Simulation summary

crystal  symmetry  theory  result
YNbRh₂Bi₂  Pmn2₁  DFT (r2SCAN)  shortest Nb–Rh distance 2.48 Å; shortest Rh–Bi distance 2.68 Å; shortest Y–Rh distance 2.86 Å
NaMg2(SO3)2(OH)·H2O  P-1  r²SCAN+rVV10  shortest H–O distance 0.97 Å; shortest S–O distance 1.51 Å; shortest Mg–O distance 2.02 Å; shortest Na–O distance 2.36 Å
LiMnHfS₄  Imma  DFT (r2SCAN)  shortest Li–S distance 2.37 Å; shortest Mn–S distance 2.40 Å; shortest Hf–S distance 2.52 Å
rock-salt PbPo  -  r²SCAN+rVV10  shortest Pb–Po distance 3.31 Å
V7Ga3  C2/m  DFT (r2SCAN)  shortest V–Ga distance 2.55 Å; shortest V–V bond length 2.61 Å
KNa₂HfCl₈  P2/m  r²SCAN+rVV10  shortest Hf–Cl distance 2.45 Å; shortest Cl–Cl bond length 2.72 Å; shortest Na–Cl distance 2.74 Å; shortest K–Cl distance 3.13 Å
CsNS₂O₄F₂  P2₁/c  DFT (r2SCAN)  shortest S–O distance 1.43 Å; shortest N–S distance 1.58 Å; shortest S–F distance 1.59 Å; shortest Cs–O distance 3.11 Å
ScMgCu₄  F4̄3m  DFT (r2SCAN)  shortest Cu–Cu bond length 2.47 Å; shortest Mg–Cu distance 2.90 Å; shortest Sc–Cu distance 2.90 Å
Ti₄ZnAlC₂  P6̄m2  DFT (r2SCAN)  shortest Ti–C distance 2.10 Å; shortest Ti–Zn distance 2.86 Å; shortest Ti–Al distance 2.88 Å
La₄Pt₂Cu₅  P2/m  DFT (r2SCAN)  shortest Cu–Cu bond length 2.37 Å; shortest Pt–Cu distance 2.54 Å; shortest La–Cu distance 2.97 Å; shortest La–Pt distance 2.99 Å
TiV6Al  Amm2  DFT (r2SCAN)  shortest V–V bond length 2.57 Å; shortest V–Al distance 2.66 Å; shortest Ti–V distance 2.67 Å
RbK₃Na₂Bi₂  P3m1  r²SCAN+rVV10  shortest Na–Bi distance 3.30 Å; shortest K–K bond length 3.68 Å; shortest K–Bi distance 3.70 Å; shortest Rb–K distance 3.72 Å
C₁₀H₁₁FINO₂  P1̄  r²SCAN+rVV10  shortest H–N distance 1.01 Å; shortest C–H distance 1.08 Å; shortest C–O distance 1.21 Å; shortest C–F distance 1.35 Å; shortest C–C bond length 1.38 Å; shortest C–N distance 1.38 Å
YPdCuSn  F4̄3m  DFT (r2SCAN)  shortest Pd–Sn distance 2.89 Å; shortest Y–Cu distance 2.89 Å; shortest Y–Pd distance 2.89 Å
VNi₆Pt  P6̄m2  DFT (r2SCAN)  shortest Ni–Ni bond length 2.47 Å; shortest V–Ni distance 2.52 Å; shortest Ni–Pt distance 2.53 Å
CaCm₂Te₄  P2/m  r²SCAN+rVV10  shortest Cm–Te bond length 3.08 Å; shortest Ca–Te distance 3.12 Å